| Crystal | Symmetry | System | Functional | Remark | Result |
|---|---|---|---|---|---|
| AlGd3O6 | #36 | - | r²SCAN+U ΔSCF, scaled to measurement | - | energy of the first 4f→5d absorption band of Ce³⁺ 2.97 eV |
| Ti2NbC | C2/m | - | DFT (r2SCAN) | - | bulk modulus B0 158 GPa |
| AgCa2Si3 | #69 | - | r²SCAN with spin–orbit coupling | The undoped crystal's own electrons and holes change the coefficient by 10 μV/K or more up to 10²¹ per cm³ at 300 K, up to 10²¹ at 600 K and up to 10²¹ at 900 K, and the second set's often at heavier doping and lower temperature too. Those values, of which some even have their sign reversed, hang on the overlap, and on giving electrons and holes the same relaxation time. r2SCAN can close a real gap. HSE06 gives these bands no gap | intrinsic σ/τ along the a axis at 300 K 110 ×10¹⁸ per Ω m s; intrinsic σ/τ along the a axis at 600 K 110 ×10¹⁸ per Ω m s; intrinsic σ/τ along the a axis at 900 K 120 ×10¹⁸ per Ω m s; undoped electrical conductivity over relaxation time along the b axis at 300 K 53 ×10¹⁸ per Ω m s; undoped electrical conductivity over relaxation time along the b axis at 600 K 53 ×10¹⁸ per Ω m s; undoped electrical conductivity over relaxation time along the b axis at 900 K 54 ×10¹⁸ per Ω m s |
| Sr5Ge3 on InAlP2(001) | - | - | DFT (r2SCAN) | - | energy per unit interface area -0.91 J m-2 |
| C2H10AlN | #14 | - | hybrid DFT (HSE06) | - | calculated Eg^dir 6.33 eV; calculated E_gap with SO coupling 6.33 eV |
| AgCsHfS3 | #11 | - | r²SCAN+rVV10 shifted to the HSE06 gap | - | calculated absorption onset relative to the band gap 0.71 eV; direct absorption onset at α = 10 μm⁻¹ 3.31 eV; direct optical absorption coefficient α at λ = 589 nm 0.38 per μm; maximum theoretical PV efficiency for a 0.5-micrometer-thick absorber (direct absorption only) 12.3 % |
| monoclinic Sr2B2O5(001)/SiC(110) (F-43m) | - | - | r²SCAN+rVV10 | - | work of separation 1.34 J m-2; smallest cross-interface atomic separation 1.75 angstrom; interface dipole potential -3.65 eV |
| L12 CrPd3 | - | +0.8% biaxial strain in the (001) plane | hybrid DFT (HSE06) | - | electronic density of states near the Fermi level (within about 0.4 eV) 0.692 states/eV per atom; spin polarization near EF -20.00 %; maximum site-projected spin moment 3.877 Bohr magnetons |
| As3Ca2O2Sc4 | #139 | - | DFT (r2SCAN) | - | calcium electric field gradient (Vzz) -1.87 ×10²¹ V/m²; ηQ(Ca) 0.00; magnitude of e²qQ/h at the Ca site 1.85 MHz; highest zero-field quadrupole resonance frequency of the Ca nuclei 0.396 MHz; scandium electric field gradient (Vzz) -4.77 ×10²¹ V/m²; ηQ(Sc) 0.66 |
| Hf2NTi(103) slab | #71 | - | RPBE | - | ΔE_ads(CO) at the RPBE level -3.36 eV |
| Au3Cr | #221 | - | vdW-DF2 | - | lowest zone-center optical phonon frequency (negative if imaginary) 66.15 cm-1 |
| SrIr2Ga5 | Immm | - | DFT (r2SCAN) | - | R at λ = 450 nm 55 %; R at λ = 550 nm 54 %; R at λ = 633 nm 53 %; R at λ = 650 nm 53 % |
| Al4AuCa2Pd(001) slab | #38 | outermost layer Ca, subsurface 2 Al and Au | DFT (r2SCAN) | - | workfunction 2.62 eV |
| Al9HfLi2 | #123 | - | DFT (r2SCAN) | - | maximum ρλ over the transport axes 19.7 ×10⁻¹⁶ Ω m² |
| GaPtV | #194 | - | DFT (r2SCAN) | not the ground state; doubtful | atomic volume 14.3 Å3/atom |
| alpha-YSF | P4/nmm | - | GW (G0W0 from HSE06) | - | calculated smallest direct gap 3.004 eV; median ħω of optical transitions 8.090 eV |